Formula  Space group  Case  Functional  LDA equilibrium volume [Å³ per atom]  LDA-calculated formation enthalpy ΔHf at 0 K [eV/atom]
H1 Li2 O4 P1  #31  compare: mixture  LDA  9.17  -2.381